Calculated properties

* NiAs-type niobium monosulfide, +3% (10-10) biaxial strain: AM05 minimum optical phonon frequency ω_min at the Γ point (imaginary modes negative) 124.3 cm-1
* SrCaSe2 [P4/mmm]: r2SCAN+rVV10 hole effective mass mh* in the (001) plane 0.77 mₑ, hole effective mass along the c axis 0.80 mₑ
* Rh3Mg2In [P-3m1]: DFT-PBEsol cell volume per atom 15.2 Å^3/atom
* olivine-type Mg2SiS4 [Pnma]: DFT (r2SCAN) electron density-of-states effective mass 0.54 mₑ, effective density of states for electrons at T = 300 K 1e+19 per cm³, energy separation between the two lowest conduction bands 0.56 eV, effective mass of a hole (m*h) 1.1 mₑ, mh* (DOS) 1.1 mₑ, hole effective density of states (Nv) at 300 K 3e+19 per cm³
* uranyl hydroxide [Pbca]: r2SCAN+rVV10 Bader volume averaged over U sites 15.0 Å^3, Bader volume averaged over O sites 16.7 Å^3, Bader volume averaged over H sites 1.8 Å^3
* stannite Cu2CdSiTe4, Eu substituting for Cd: r2SCAN+rVV10 with HSE06 band edges no. of unpaired electrons for defect charge 0 7
* PtNi7 [P-6m2], +1% uniaxial deformation along [11-20]: hybrid DFT (HSE06) (remark: doubtful: the cell isn't fully relaxed) density of states N(E) averaged over approximately EF ± 0.2 eV 0.274 states/eV per atom, spin polarization near EF -24.25 %, maximum local spin moment 1.107 Bohr magnetons, strain energy -24.45 meV per atom, axial stress under uniaxial loading (tensile positive) 1.422 GPa
* lanthanum oxybromide [P4/nmm]: DFT (r2SCAN) minimum optical phonon frequency ω_min at the Γ point (imaginary modes negative) 90.14 cm-1, mean electronic dielectric constant ε∞ 4.295, directionally averaged long-wavelength refractive index 2.072, refractive index difference ne − no -0.076 [expt.: LaOBr (tetragonal, P4/nmm): refractive index 2 (Tb- or Tm-doped phosphor)]
* Ra2NpO2(PO4)2 [C2/m]: r2SCAN+U enthalpy of formation -3.06 eV/atom
* half-Heusler HfPtSn: optB88-vdW enthalpy of formation -0.96 eV/atom
* SrMg2Sb2(10-11)/SrMg2Bi2(10-11): r2SCAN+rVV10 work of interfacial separation 1.04 J m⁻², shortest film–substrate distance 2.85 angstrom, interface dipole (ID) -0.148 eV
* K2InF5 [P4/mmm]: r2SCAN+D3(BJ)-ATM enthalpy of formation -2.91 eV/atom